First-principles data

We ran PBE-D3(BJ) on SiO₂ in the Theta-1 (TON) structure at 270 K under 1 bar and found that its energy above the quartz form is 7.45 kJ/mol per T.